PuRhIrGe2 (I-4m2) | r²SCAN | field gradient Vzz (Ge): 4.76 ×10²¹ V/m² | field gradient's asymmetry (Ge): 0.34 | quadrupole coupling size (Ge): 22.6 MHz | highest NQR line (Ge): 3.73 MHz